Simulation summary

[r²SCAN] ScInSeS (R3m): n-type DOS effective mass = 1.8 mₑ, effective density of states in the conduction band at 300 K = 6.1e+19 cm^-3, energy offset of the second conduction band from the first = 0.67 eV, valence-band hole effective mass = 0.34 mₑ, effective hole mass for density of states calculations = 0.48 mₑ, effective valence band density of states (300 K) = 8.4e+18 cm^-3
[r2SCAN+rVV10] Ba1 S2 Te1 (Imm2): n-type DOS effective mass = 2.3 mₑ, effective density of states in the conduction band at 300 K = 8.6e+19 cm^-3, energy offset of the second conduction band from the first = 0.56 eV, valence-band hole effective mass = 0.62 mₑ, effective hole mass for density of states calculations = 0.68 mₑ, effective valence band density of states (300 K) = 1.4e+19 cm^-3
[r²SCAN] C2 Pd1 Rb2 (P-3m1): n-type DOS effective mass = 1.2 mₑ, effective density of states in the conduction band at 300 K = 3.3e+19 cm^-3, energy offset of the second conduction band from the first = 0.96 eV, valence-band hole effective mass = 0.79 mₑ, effective hole mass for density of states calculations = 13 mₑ, effective valence band density of states (300 K) = 1.1e+21 cm^-3
[r2SCAN+rVV10] Br5 Cl1 Fr2 Nb1 (I4mm): n-type DOS effective mass = 3.2 mₑ, effective density of states in the conduction band at 300 K = 1.4e+20 cm^-3, energy distance to the next-lowest conduction band with the same spin orientation = 0.04 eV, valence-band hole effective mass = 15 mₑ, effective hole mass for density of states calculations = 7.1 mₑ, effective valence band density of states (300 K) = 4.7e+20 cm^-3
[r²SCAN] Bi2 Ca1 In1 O6 (R3): n-type DOS effective mass = 2.3 mₑ, effective density of states in the conduction band at 300 K = 8.6e+19 cm^-3, energy distance to the next-lowest conduction band with the same spin orientation = 3.21 eV, opposite-spin CB edge relative to the overall CB minimum = 3.09 eV, valence-band hole effective mass = 3.7 mₑ, effective hole mass for density of states calculations = 2.7 mₑ
[r2SCAN+U] Ba2 Mn1 O6 Ta1 (Pnma): n-type DOS effective mass = 3.7 mₑ, effective density of states in the conduction band at 300 K = 1.8e+20 cm^-3, energy distance to the next-lowest conduction band with the same spin orientation = 0.00 eV, valence-band hole effective mass = 1.3 mₑ, effective hole mass for density of states calculations = 1.4 mₑ, effective valence band density of states (300 K) = 4e+19 cm^-3
[r²SCAN] Zr3N4 (Pnma): n-type DOS effective mass = 4.6 mₑ, effective density of states in the conduction band at 300 K = 2.5e+20 cm^-3, energy offset of the second conduction band from the first = 0.00 eV, valence-band hole effective mass = 0.86 mₑ, effective hole mass for density of states calculations = 0.88 mₑ, effective valence band density of states (300 K) = 2.1e+19 cm^-3
[r2SCAN+rVV10] C10H9Cl2N3O5 (P-1): n-type DOS effective mass = 18 mₑ, effective density of states in the conduction band at 300 K = 2e+21 cm^-3, energy offset of the second conduction band from the first = 0.13 eV, valence-band hole effective mass = 9.7 mₑ, effective hole mass for density of states calculations = 9.5 mₑ, effective valence band density of states (300 K) = 7.3e+20 cm^-3